Compound & Space group & Functional & Remark & Result \\
\hline
rhombohedral FeF3 & R-3c & DFT-LDA & doubtful: it relaxed to a cell whose proportions differ from the given one's by over 8% & unit cell volume (hexagonal axes, 24 atoms) 271.8 Å³ \\
La2O3 & P-3m1 & DFT-LDA & - & unit cell volume (Z = 1) 77.76 Å³; volume per atom 15.55 Å³ \\
Y2SiTe & R-3m & r²SCAN+rVV10 & - & unit cell volume (hexagonal axes, 12 atoms) 327.8 Å³ \\
Na2Zn3Se4O12 & C2/c & optB86b-vdW & - & unit cell volume (84 atoms) 1193 Å³; volume per atom 14.20 Å³ \\
InKClBr & P4mm & DFT (PBEsol) & - & unit cell volume (Z = 1) 112.4 Å³ \\
CdBeTe2 & Pmc21 & r²SCAN+rVV10 & - & unit cell volume 223.7 Å³; number of formula units Z 2; volume per atom 27.96 Å³ \\
AlNiCo & P3m1 & DFT (PBEsol) & - & unit cell volume (3 atoms) 34.21 Å³ \\
ilmenite-type VCuO3 & R-3 & r²SCAN+rVV10 & - & unit cell volume (hexagonal axes) 292.5 Å³; number of atoms in the cell 30 \\
Pb6EuF12Br2 & P-6 & PBE+U & - & unit cell volume (21 atoms) 388.5 Å³ \\
BP & P-6m2 & DFT (PBEsol) & - & unit cell volume (2 atoms) 20.38 Å³ \\
Ga4In3N7 & R3m & r2SCAN meta-GGA & - & unit cell volume (hexagonal axes) 552.1 Å³; number of formula units Z 3 \\
CoSn-type PbRh & - & r²SCAN+rVV10 & - & unit cell volume 124.0 Å³; number of atoms in the cell 6 \\
Al5N2P2As & R3m & r²SCAN+rVV10 & - & unit cell volume (hexagonal axes) 494.5 Å³; number of formula units Z 3; volume per atom 16.48 Å³ \\
W3P & I-42m & r2SCAN meta-GGA & - & unit cell volume (32 atoms) 465.3 Å³ \\
Mg3CdO4 & Pmmm & HSE06 hybrid DFT & - & unit cell volume 82.97 Å³; number of formula units Z 1 \\
Nb5Ga & P2/m & r2SCAN meta-GGA & - & unit cell volume 104.9 Å³; number of atoms in the cell 6 \\